{"compound": "Li-Hf-Al compound Li₂HfAl₉", "space_group": "P4/mmm", "method": "DFT (r2SCAN)", "principal EFG component Vzz at the Li site [×10²¹ V/m²]": 0.04, "principal EFG component Vzz at the Hf site [×10²¹ V/m²]": -8.58, "ηQ(Hf)": 0.00, "size of the Hf NMR quadrupolar coupling CQ [MHz]": 699, "highest Hf NQR frequency [MHz]": 150}
{"compound": "Cd(NH3)2I2", "space_group": "C2/m", "method": "r2SCAN+rVV10", "principal EFG component Vzz at the I site [×10²¹ V/m²]": -16.2, "ηQ(I)": 0.21, "size of the I NMR quadrupolar coupling CQ [MHz]": 270, "highest I NQR frequency [MHz]": 80.2}
{"compound": "Sc2Ru3Cu", "space_group": "R-3m", "method": "DFT (r2SCAN)", "principal EFG component Vzz at the Sc site [×10²¹ V/m²]": -0.99, "ηQ(Sc)": 0.00, "size of the Sc NMR quadrupolar coupling CQ [MHz]": 5.29, "highest Sc NQR frequency [MHz]": 1.13, "principal EFG component Vzz at the Ru site [×10²¹ V/m²]": 3.72, "ηQ(Ru)": 0.50}
{"compound": "Tl2TcBr4Cl2", "space_group": "C2/m", "method": "r2SCAN+rVV10", "principal EFG component Vzz at the Tl site [×10²¹ V/m²]": 2.47, "ηQ(Tl)": 0.96, "principal EFG component Vzz at the Tc site [×10²¹ V/m²]": -4.07, "ηQ(Tc)": 0.07, "size of the Tc NMR quadrupolar coupling CQ [MHz]": 12.7, "highest Tc NQR frequency [MHz]": 2.12}
{"compound": "Ni-Cu-Au-Zn compound Ni₂Cu₂AuZn₂", "space_group": "C2/m", "method": "DFT (r2SCAN)", "principal EFG component Vzz at the Ni site [×10²¹ V/m²]": 1.07, "ηQ(Ni)": 0.26, "size of the Ni NMR quadrupolar coupling CQ [MHz]": 4.19, "highest Ni NQR frequency [MHz]": 2.12, "principal EFG component Vzz at the Cu site [×10²¹ V/m²]": -1.72, "ηQ(Cu)": 0.54}
{"compound": "Y-Co-Al compound Y₃Co₄Al₁₂", "space_group": "P6₃/mmc", "method": "DFT (r2SCAN)", "principal EFG component Vzz at the Y site [×10²¹ V/m²]": 4.16, "ηQ(Y)": 0.34}
{"compound": "Ca3Sb2F", "space_group": "Pnma", "method": "r2SCAN+rVV10", "principal EFG component Vzz at the F site [×10²¹ V/m²]": 0.43, "ηQ(F)": 0.60}
{"compound": "Mg3Pd2Ga2", "space_group": "R-3m", "method": "DFT (r2SCAN)", "principal EFG component Vzz at the Pd site [×10²¹ V/m²]": 5.08, "ηQ(Pd)": 0.00, "size of the Pd NMR quadrupolar coupling CQ [MHz]": 81.0, "highest Pd NQR frequency [MHz]": 24.3, "principal EFG component Vzz at the Ga site [×10²¹ V/m²]": 9.57, "ηQ(Ga)": 0.00}
{"compound": "Bi₃O₂S₃", "space_group": "I4/mmm", "method": "r2SCAN+rVV10", "principal EFG component Vzz at the O site [×10²¹ V/m²]": 0.68, "ηQ(O)": 0.85, "size of the O NMR quadrupolar coupling CQ [MHz]": 0.418, "highest O NQR frequency [MHz]": 0.113}
{"compound": "BaGdCuSe3", "space_group": "Cmcm", "method": "r2SCAN+rVV10", "principal EFG component Vzz at the Ba site [×10²¹ V/m²]": 1.96, "ηQ(Ba)": 0.08, "size of the Ba NMR quadrupolar coupling CQ [MHz]": 11.2, "highest Ba NQR frequency [MHz]": 5.59, "principal EFG component Vzz at the Gd site [×10²¹ V/m²]": 2.46, "ηQ(Gd)": 0.48}
{"compound": "potassium thallium lead sulfide KTlPbS₂", "space_group": "C2/m", "method": "r2SCAN+rVV10", "principal EFG component Vzz at the Pb site [×10²¹ V/m²]": -30.8, "ηQ(Pb)": 0.66}
{"compound": "Y-Ir-Al compound YIrAl₄", "space_group": "Pmma", "method": "DFT (r2SCAN)", "principal EFG component Vzz at the Y site [×10²¹ V/m²]": 6.12, "ηQ(Y)": 0.90}
{"compound": "Ca-Sc-Pt compound CaSc₅Pt₆", "space_group": "Cmmm", "method": "DFT (r2SCAN)", "principal EFG component Vzz at the Ca site [×10²¹ V/m²]": 0.11, "ηQ(Ca)": 0.90, "size of the Ca NMR quadrupolar coupling CQ [MHz]": 0.111, "highest Ca NQR frequency [MHz]": 0.022}
{"compound": "C₆H₆MnO₆S", "space_group": "Pnma", "method": "r2SCAN+rVV10", "principal EFG component Vzz at the Mn site [×10²¹ V/m²]": 1.74, "ηQ(Mn)": 0.65, "size of the Mn NMR quadrupolar coupling CQ [MHz]": 13.9, "highest Mn NQR frequency [MHz]": 3.90, "principal EFG component Vzz at the S site [×10²¹ V/m²]": 15.4, "ηQ(S)": 0.39}
{"compound": "potassium vanadium bromide KVBr₃", "space_group": "P6₃/mmc", "method": "r2SCAN+U+rVV10", "principal EFG component Vzz at the K site [×10²¹ V/m²]": 0.58, "ηQ(K)": 0.00, "size of the K NMR quadrupolar coupling CQ [MHz]": 0.848, "highest K NQR frequency [MHz]": 0.424, "principal EFG component Vzz at the V site [×10²¹ V/m²]": -0.26, "ηQ(V)": 0.03}
{"compound": "cadmium thorium iodide CdThI₆", "space_group": "P-31m", "method": "r2SCAN+rVV10", "principal EFG component Vzz at the Cd site [×10²¹ V/m²]": -1.35, "ηQ(Cd)": 0.00, "principal EFG component Vzz at the Th site [×10²¹ V/m²]": -4.36, "ηQ(Th)": 0.00, "size of the Th NMR quadrupolar coupling CQ [MHz]": 328, "highest Th NQR frequency [MHz]": 98.5}
{"compound": "Sr-Au compound SrAu", "space_group": "Cmcm", "method": "DFT (r2SCAN)", "principal EFG component Vzz at the Sr site [×10²¹ V/m²]": 1.33, "ηQ(Sr)": 0.91, "size of the Sr NMR quadrupolar coupling CQ [MHz]": 9.78, "highest Sr NQR frequency [MHz]": 1.51}
{"compound": "LaRhPt4", "space_group": "Cmmm", "method": "DFT (r2SCAN)", "principal EFG component Vzz at the La site [×10²¹ V/m²]": 13.8, "ηQ(La)": 0.12, "size of the La NMR quadrupolar coupling CQ [MHz]": 68.9, "highest La NQR frequency [MHz]": 14.7}
{"compound": "Cr-Mn-Fe compound CrMn₂Fe₅", "space_group": "I4/mmm", "method": "DFT (r2SCAN)", "principal EFG component Vzz at the Cr site [×10²¹ V/m²]": 0.36, "ηQ(Cr)": 0.00, "size of the Cr NMR quadrupolar coupling CQ [MHz]": 1.31, "highest Cr NQR frequency [MHz]": 0.657, "principal EFG component Vzz at the Mn site [×10²¹ V/m²]": 3.25, "ηQ(Mn)": 0.11}
{"compound": "BaAg₂GeSe₂S₂", "space_group": "C2", "method": "r2SCAN+rVV10", "principal EFG component Vzz at the Ag site [×10²¹ V/m²]": -12.7, "ηQ(Ag)": 0.63, "principal EFG component Vzz at the Ba site [×10²¹ V/m²]": -3.52, "ηQ(Ba)": 0.22, "size of the Ba NMR quadrupolar coupling CQ [MHz]": 20.1, "highest Ba NQR frequency [MHz]": 10.1}
{"compound": "Cs₄K₂CuSi₂O₈", "space_group": "P4₂/mnm", "method": "r2SCAN+U", "principal EFG component Vzz at the Cs site [×10²¹ V/m²]": 12.2, "ηQ(Cs)": 0.11, "size of the Cs NMR quadrupolar coupling CQ [MHz]": 1.01, "highest Cs NQR frequency [MHz]": 0.216, "principal EFG component Vzz at the K site [×10²¹ V/m²]": -2.01, "ηQ(K)": 0.31}
{"compound": "lanthanum cobalt copper nitride La₂CoCuN", "space_group": "P4/mmm", "method": "DFT (r2SCAN)", "principal EFG component Vzz at the N site [×10²¹ V/m²]": 0.20, "ηQ(N)": 0.09, "size of the N NMR quadrupolar coupling CQ [MHz]": 0.096, "highest N NQR frequency [MHz]": 0.075}
{"compound": "CaNiRh2B", "space_group": "P4/mmm", "method": "DFT (r2SCAN)", "principal EFG component Vzz at the Ca site [×10²¹ V/m²]": -0.70, "ηQ(Ca)": 0.00, "size of the Ca NMR quadrupolar coupling CQ [MHz]": 0.695, "highest Ca NQR frequency [MHz]": 0.149, "principal EFG component Vzz at the Ni site [×10²¹ V/m²]": 0.67, "ηQ(Ni)": 0.00}
{"compound": "PtH2Br4", "space_group": "P-1", "method": "r2SCAN+rVV10", "principal EFG component Vzz at the H site [×10²¹ V/m²]": 0.48, "ηQ(H)": 0.08, "size of the H NMR quadrupolar coupling CQ [MHz]": 0.033, "highest H NQR frequency [MHz]": 0.026}
{"compound": "Zr2V17", "space_group": "R-3m", "method": "DFT (r2SCAN)", "principal EFG component Vzz at the Zr site [×10²¹ V/m²]": 4.77, "ηQ(Zr)": 0.00, "size of the Zr NMR quadrupolar coupling CQ [MHz]": 20.3, "highest Zr NQR frequency [MHz]": 6.09}
{"compound": "YSnBr5", "space_group": "P21/m", "method": "r2SCAN+rVV10", "principal EFG component Vzz at the Y site [×10²¹ V/m²]": -3.73, "ηQ(Y)": 0.10, "principal EFG component Vzz at the Sn site [×10²¹ V/m²]": -2.89, "ηQ(Sn)": 0.67}
{"compound": "Sr4Cu2O7", "space_group": "P21/c", "method": "DFT (r2SCAN)", "principal EFG component Vzz at the Cu site [×10²¹ V/m²]": -11.2, "ηQ(Cu)": 0.10, "size of the Cu NMR quadrupolar coupling CQ [MHz]": 59.8, "highest Cu NQR frequency [MHz]": 30.0}
{"compound": "copper magnesium scandium selenide CuMgScSe₃", "space_group": "Cmcm", "method": "DFT (r2SCAN)", "principal EFG component Vzz at the Cu site [×10²¹ V/m²]": 1.68, "ηQ(Cu)": 0.33, "size of the Cu NMR quadrupolar coupling CQ [MHz]": 8.96, "highest Cu NQR frequency [MHz]": 4.56, "principal EFG component Vzz at the Mg site [×10²¹ V/m²]": -0.61, "ηQ(Mg)": 0.73}
{"compound": "Pt3RhTe8", "space_group": "C2/m", "method": "r2SCAN+rVV10", "principal EFG component Vzz at the Rh site [×10²¹ V/m²]": 3.81, "ηQ(Rh)": 0.19}
{"compound": "AgFe(SeO3)2", "space_group": "Pna21", "method": "r2SCAN+U", "principal EFG component Vzz at the Ag site [×10²¹ V/m²]": -6.49, "ηQ(Ag)": 0.99, "principal EFG component Vzz at the Fe site [×10²¹ V/m²]": -1.56, "ηQ(Fe)": 0.35}
{"compound": "tin vanadium fluoride Sn₂VF₆", "space_group": "P-3m1", "method": "r2SCAN+U", "principal EFG component Vzz at the Sn site [×10²¹ V/m²]": -19.4, "ηQ(Sn)": 0.00, "principal EFG component Vzz at the V site [×10²¹ V/m²]": 0.66, "ηQ(V)": 0.00, "size of the V NMR quadrupolar coupling CQ [MHz]": 0.834, "highest V NQR frequency [MHz]": 0.179}
{"compound": "La8As3SeS4", "space_group": "R-3m", "method": "r2SCAN+rVV10", "principal EFG component Vzz at the As site [×10²¹ V/m²]": -0.93, "ηQ(As)": 0.46, "size of the As NMR quadrupolar coupling CQ [MHz]": 7.00, "highest As NQR frequency [MHz]": 3.63, "principal EFG component Vzz at the Se site [×10²¹ V/m²]": 1.54, "ηQ(Se)": 0.00}